[r2SCAN] AlTiNb [Imma]: unit cell volume (12 atoms) = 202.0 Å³
[PBEsol] α-Sn: unit cell volume (8 atoms) = 279.5 Å³
[r2SCAN] Pd11Hf8 [P4/mmm]: unit cell volume (19 atoms) = 343.5 Å³
[PBEsol] Ti5Ge3 [P63/mcm]: unit cell volume = 250.9 Å³, number of formula units Z = 2
[r²SCAN+rVV10] Pb2Tl2S3 [C2/c]: unit cell volume (28 atoms) = 784.0 Å³, volume per atom = 28.00 Å³
[PBEsol] TiZrSr2O6 [Amm2]: unit cell volume = 263.6 Å³, number of formula units Z = 2
[MACE-MPA-0 (machine-learned potential)] TiSiC2 [P63mc]: unit cell volume = 94.83 Å³, number of atoms in the cell = 8
[N12] Ba3ZnHgP4 [Cm]: unit cell volume = 462.0 Å³, number of formula units Z = 2
[r²SCAN+U] Mn2Cs7F11 [I4/mmm]: unit cell volume = 878.4 Å³, number of atoms in the cell = 40
[N12-SX] Sc3Y5As4P4 [C2/m]: unit cell volume = 695.9 Å³, number of formula units Z = 2, volume per atom = 21.75 Å³
[r²SCAN+SOC] Bi8PdZnRh2 [I4/mmm]: unit cell volume = 630.3 Å³, number of formula units Z = 2, volume per atom = 26.26 Å³
[PBE] FeK2F5 [C2/m]: unit cell volume = 510.4 Å³, number of atoms in the cell = 32